| Formula | Space group | Case | Functional | Remark | τ_shear [GPa] |
|---|---|---|---|---|---|
| magnetite (Fe3O4) | Fd-3m | +3% shear strain between [110] and [001] | r2SCAN | doubtful: the cells may differ in a second way, such as a distortion that only some of them made, so their differences needn't come from the stated change | 0.911 |